DFT results

Crystal; Symmetry; Case; Method; Result
zirconium copper oxide Zr₃Cu₃O; Fd3̄m; u: 3.0, double counting: fixed, bands: pbesol, kelvin: 600; PBEsol+DMFT at 600 K with U = 3 eV and a fixed double counting; magnetic-ion PDOS normalized to the total DOS at the poorer DMFT gap edge (0 when the gap is absent or determined by a wide band) 0.00 %
intermetallic NiPd₆Sn; P4/mmm; double counting: fixed, bands: r2scan, kelvin: 600; r²SCAN+DMFT at 600 K with a fixed double counting; magnetic-ion PDOS normalized to the total DOS at the poorer DMFT gap edge (0 when the gap is absent or determined by a wide band) 0.00 %
FeCo2Rh3; Cmmm; double counting: fixed, bands: pbesol, kelvin: 600; PBEsol+DMFT at 600 K with a fixed double counting; "magnetic-ion PDOS normalized to the total DOS at the poorer DMFT gap edge (0 when the gap is absent or determined by a wide band) 0.00 %; DMFT average long-lived local moment per Fe atom 2.78 μ_B"
TaRu2; Pnma; -; PBEsol+DMFT at 600 K with a fixed double counting; magnetic-ion PDOS normalized to the total DOS at the poorer DMFT gap edge (0 when the gap is absent or determined by a wide band) 0.00 %